DFT results

Calculations on Zr₃O (zirconium oxide) (P6₃22) with DFT (r2SCAN) yield a magnitude of e²qQ/h at the O site of 0.339 MHz and a highest zero-field quadrupole resonance frequency of the O nuclei of 0.102 MHz.
Calculations on KIO2F2 (Pca21) with DFT (r2SCAN) yield a magnitude of e²qQ/h at the I site of 1134 MHz and a highest zero-field quadrupole resonance frequency of the I nuclei of 305 MHz.